Computed values

hexagonal gadolinium ferrite [No. 185] by r²SCAN+U, for one domain at 0 K => size of the longitudinal piezoelectric coefficient d along c 0.9 pC/N